Computed values

Task: estimate the GGA-PBE result for hexagonal O2SY2.
Answer: mean atomic volume 16.5 Å3/atom